First-principles data

Compound, Symmetry, Functional, Result
Ag6CuNiIn4, Cm, HISS, conventional cell volume (Z = 2) 428.2 Å³
MgZn2C3N6, C2/m, DFT-r2SCAN, conventional cell volume 256.3 Å³; number of atoms in the cell 24
Ca2Ir2Si, C2/c, DFT-r2SCAN, conventional cell volume (20 atoms) 403.2 Å³
Pt4B, I4_1/amd, DFT-r2SCAN, conventional cell volume 284.4 Å³; number of atoms in the cell 20